DFT results

When TiFeIrAl (F-43m) is calculated with PBEsol, the heat of formation is -0.8 eV atom⁻¹.

We ran r2SCAN on a neutral hafnium antisite on the zirconium site (Hf$_\text{Zr}$) (site 2 of 3) in CHfNZr (P3m1) (36-site supercell) and found that its density of states within about 0.4 eV of the Fermi energy is 0.215 states/eV per atom.

We ran r2SCAN on CaHfV2O8 (I-4m2) and found that its isochoric specific heat capacity (298 K) is 0.488 J g⁻¹ K⁻¹.

We ran r2SCAN on GaGePd$_6$ (P4/mmm) and found that its number of 4d electrons per palladium atom in filled states is 9.3, its Pd 4d-band center vs. E$_F$ (occupied states) is -2.73 eV, its number of 4s electrons per gallium atom in filled states is 1.2, its Ga 4s-band center vs. E$_F$ (occupied states) is -6.37 eV, its number of 4p electrons per gallium atom in filled states is 1.9 and its Ga 4p-band center vs. E$_F$ (occupied states) is -3.80 eV.

When Ca2AuIn3 (Pmm2) is calculated with r2SCAN, the absorption cross section per unit volume of a small sphere in water from 400 to 700 nm is 24 μm²/μm³ and the absorption cross section per unit volume of a small sphere in water from 700 to 1350 nm is 3.4 μm²/μm³.

We ran r2SCAN shifted to the HSE06 gap on CeLi$_2$SSe$_2$ (Cmmm) and found that its refractive index along the a axis at 589 nm is 2.34, its refractive index at 589 nm for light polarized along b is 3.48 and its n (E ∥ c, λ = 589 nm) is 3.48.

We ran r2SCAN on the TiNi/InGaP$_2$ (001) interface and found that its interfacial energy γ is -0.44 J m⁻².

When Al$_3$Pt$_2$ (P6$_3$/mmc) (under an applied pressure of 6 GPa) is calculated with HSE06, the theoretical bandgap energy is 0.0 eV.

We ran HSE06 + spin-orbit coupling on holes in Ca$_3$S$_2$Se (P$\bar{3}$m1) and found that its Seebeck coefficient at 900 K and a carrier concentration of 1e+18 cm⁻³ is 647 uV/K, its Seebeck coefficient at 900 K and a carrier concentration of 1e+19 cm⁻³ is 449 uV/K, its Seebeck coefficient at 900 K and a carrier concentration of 1e+20 cm⁻³ is 261 uV/K and its Seebeck coefficient at 900 K and a carrier concentration of 1e+21 cm⁻³ is 112 uV/K.

We ran MACE-MPA-0 (machine-learned potential) on Mo$_2$Ta$_3$V (P4/mmm) and found that its C$_{44}$ is 40.84 GPa, its Poisson's ratio from the Hill-averaged bulk and shear moduli is 0.374, its longitudinal sound speed in the polycrystalline material is 4.954 km s⁻¹, its aggregate shear-wave velocity V$_S$ is 2.223 km s⁻¹ and its Debye temperature from elastic constants is 292.8 K.

When Cu$_{16}$Hg$_8$PbSi$_7$Te$_{32}$ (P$\bar{4}$2m) is calculated with HSEsol, the calculated density is 6.65 g/cm³ and the decomposition energy (negative if stable) is 9 meV atom⁻¹.

When BiBrPo (P3m1) is calculated with HSE06+D3(BJ), the heat of formation is -0.6 eV atom⁻¹.

When RuPt2Al4 (R-3m) is calculated with r2SCAN (remark: metallic, and in good metals electrons carry most of the heat), the B/G is 1.90, the longitudinal sound velocity is 5.70 km s⁻¹, the transverse wave speed c$_T$ is 3.17 km s⁻¹, the average acoustic velocity is 3.53 km s⁻¹, the Debye temperature T$_D$ is 425 K and the minimal lattice thermal conductivity (k$_{min}$) is 1.1 W m⁻¹ K⁻¹.

We ran PET-MAD-S 1.6 (machine-learned potential) on Ga3Al4P6Sb (R3m) and found that its G$_{Hill}$ is 43.07 GPa, its Hill-averaged Young's modulus is 108.4 GPa, its C$_{11}$ is 138.4 GPa, its C$_{12}$ is 46.14 GPa, its C$_{13}$ is 37.38 GPa and its C$_{33}$ is 154.4 GPa.

When hexagonal Ti$_2$AlC (0001) on top of tetragonal RbN$_3$ (001) is calculated with r2SCAN+rVV10, the shortest nearest-neighbor distance across the interface is 1.91 Å and the interface dipole is 1.15 eV.

We ran r2SCAN+rVV10 on Cd (0001) deposited on Ni$_2$Si (101) and found that its interfacial work of separation is 1.89 J m⁻², its work of adhesion W$_{ad}$ (at most 2γ_metal) is 0.92 J m⁻², its equilibrium contact angle is 0 ° and its interfacial spacing d is 2.00 Å.